{"formula": "aluminum monoxide", "sg": "I4/mmm", "xc": "PBEsol+D3(BJ)-ATM", "cell volume per atom [A^3/atom]": 12.7}
{"formula": "potassium metaborate", "sg": "R3̄c", "xc": "r2SCAN shifted to the HSE06 gap", "ordinary refractive index at 589 nm": 1.57, "refractive index n in the crystallographic c direction at λ = 589 nm": 1.49, "expt.": "refractive index = 1.526 (hexagonal, at 589 nm, in the basal plane), refractive index = 1.45 (hexagonal, at 589 nm, along c)"}
{"formula": "Ca₂BN₂F", "sg": "Pnma", "xc": "r2SCAN", "electron mass parallel to the c-axis [m_e]": 0.65, "electron effective mass along a [m_e]": 0.85, "electron effective mass along the b axis [m_e]": 0.90}
{"formula": "Hg₂CdSeS₂", "sg": "Cmc2₁", "xc": "r2SCAN+rVV10", "cell volume per atom [A^3/atom]": 26.5}
{"formula": "Ga1.875Y0.125O3", "sg": "C2/m", "case": "random alloy", "xc": "r2SCAN", "E_mix [meV per atom]": 31.2, "regular-solution interaction parameter [eV per shared site]": 1.331, "D_calc [g/cm³]": 5.85, "departure of the cell volume from Vegard's law (positive if larger) [%]": 0.8}
{"formula": "TiC in contact with AlGaSb₂(001)", "xc": "r2SCAN with HSE06 band edges", "remark": "this method failed a lab check: a barrier's change between two contacts on one III–V crystal; this method failed a lab check: a barrier's change between two nitrides or other such compounds on Si or Ge", "Schottky barrier to the conduction band [eV]": 0.36, "Schottky barrier to the valence band [eV]": 0.49}
{"formula": "Ba₄Se₃Cl", "sg": "I4/mmm", "xc": "r2SCAN+rVV10", "cell volume per atom [A^3/atom]": 34.7}
{"formula": "GaAl₆BN₈", "sg": "F4̄3m", "case": "at 6 GPa", "xc": "r2SCAN", "lattice parameter a [Å]": 8.536, "D_calc [g/cm³]": 3.786, "mean NN distance [Å]": 1.792, "shortest Ga–X distance (X in the first shell) [Å]": 1.887, "maximum distance from Ga to its first-shell neighbors [Å]": 1.887, "relative volume change [%]": -2.552}
{"formula": "SrLa₄Te₅", "sg": "C2/m", "xc": "r2SCAN+rVV10", "average atomic basin volume of strontium from Bader analysis [Å³]": 19.9, "average atomic basin volume of lanthanum from Bader analysis [Å³]": 25.0, "average atomic basin volume of tellurium from Bader analysis [Å³]": 44.5}
{"formula": "spinel magnesium scandium selenide", "case": "electron transport", "xc": "r2SCAN+SOC", "maximum PF/τ at 300 K with a Seebeck coefficient of at least 100 μV/K in magnitude [×10¹⁰ W/(m K² s)]": 2.8, "maximum PF/τ at 600 K with a Seebeck coefficient of at least 100 μV/K in magnitude [×10¹⁰ W/(m K² s)]": 25}
{"formula": "K4U5O15(TeO3)2", "sg": "P-1", "xc": "r2SCAN shifted to the HSE06 gap+SOC", "refractive index at 589 nm for light polarized at 38° to b": 1.90, "refractive index at 589 nm for light polarized at 52° to b": 1.93, "principal refractive index at 589 nm (32° from a)": 1.97}
{"formula": "Gd7YO12", "sg": "I212121", "case": "at 600 K", "xc": "r2SCAN", "percentage ratio of third-order to harmonic forces under classical thermal sampling": 21, "100 × τ_4ph⁻¹/τ_total⁻¹ for heat-carrying modes": 5, "coherence contribution to lattice thermal conductivity in percent": 16}